DFT results

We ran a search for hops corrected in HSE06 (with a learned potential, which alone relaxed some or all structures) on orthorhombic strontium stannate (Pnma) and found that its migration barrier for O by vacancies in all three directions, by HSE06 is 0.69 eV.